Calculated properties

Q: What does r2SCAN+rVV10 give for Cs₂ScInBr₆ (I4/m)?
A: The cell volume V (20 atoms) is 737.8 Å³.

Q: What does PBE+D3(BJ) give for ZrPtS₂Se₂ (P2/m)?
A: The unit cell volume is 127.6 Å³ and the number of atoms in the cell is 6.

Q: What does r2SCAN give for La₂CrN₄ (Pnma)?
A: The unit cell volume (28 atoms) is 408.0 Å³ and the volume per atom is 14.57 Å³.

Task: estimate the r2SCAN result for BaV₃Au (C2/m).
Answer: unit cell volume 1747 Å³, number of atoms in the cell 80 and volume per atom 21.84 Å³

Task: estimate the vdW-DF3-opt1 result for SrCd₂O₃ (Cmmm).
Answer: volume of the conventional unit cell (Z = 2) 191.8 Å³

Q: What does PBEsol give for YRu2GeAs (I4mm)?
A: The unit cell volume (10 atoms) is 171.8 Å³.

Task: estimate the HSE06 result for Sn₂Ge₄SiC (Fmm2).
Answer: conventional cell volume 698.2 Å³, number of formula units Z 4 and volume per atom 21.82 Å³

Q: What does r2SCAN give for Mn₄CrSe₈ (R3̄m)?
A: The unit cell volume (hexagonal axes) is 836.5 Å³ and the number of formula units Z is 3.

Q: What does r2SCAN+rVV10 give for SbTe₅ (P3̄m1)?
A: The volume of the unit cell is 378.2 Å³ and the number of formula units Z is 2.

Q: What does r2SCAN give for Ca2VWO6 (P21/c)?
A: The unit cell volume is 230.6 Å³ and the number of atoms in the cell is 20.

Task: estimate the r2SCAN result for In₃GaAl₂O₉ (Cm).
Answer: unit cell volume 332.4 Å³ and number of formula units Z 2

Task: estimate the PBEsol result for rhombohedral BaTiO3 (R3m).
Answer: volume of the unit cell (hexagonal axes) 190.4 Å³, number of atoms in the cell 15 and volume per atom 12.69 Å³